Simulation summary

At the r2SCAN+U level, FeMg14SrO16 (space group #47) (300 K) shows a κ_L along a in a single 100 nm grain of 2.5 W/m·K, a lattice thermal conductivity κ_L of an individual 100 nm crystallite along the b axis of 2.7 W/m·K and a single-grain lattice thermal conductivity κ_l (c axis, 100 nm grain) of 2.2 W/m·K. According to r2SCAN+rVV10, UBaTe4 (space group #12) (300 K) (remark: metallic, and in good metals electrons carry most of the heat; the lattice part leaves out scattering by electrons, so may be too high) has a κ_L along a in a single 100 nm grain of 0.66 W/m·K, a lattice thermal conductivity κ_L of an individual 100 nm crystallite along the b axis of 1.4 W/m·K and a single-grain lattice thermal conductivity κ_l (c axis, 100 nm grain) of 0.73 W/m·K. At the r2SCAN meta-GGA level, magnesium tantalate (space group #31) (600 K) shows a κ_L along a in a single 100 nm grain of 3.2 W/m·K, a lattice thermal conductivity κ_L of an individual 100 nm crystallite along the b axis of 2.5 W/m·K and a single-grain lattice thermal conductivity κ_l (c axis, 100 nm grain) of 2.2 W/m·K. According to r2SCAN meta-GGA, BaVO2(PO4) (space group P21/c) (at 600 K) has a κ_L along a in a single 100 nm grain of 0.78 W/m·K, a lattice thermal conductivity κ_L of an individual 100 nm crystallite along the b axis of 1.2 W/m·K and a single-grain lattice thermal conductivity κ_l (c axis, 100 nm grain) of 1.2 W/m·K.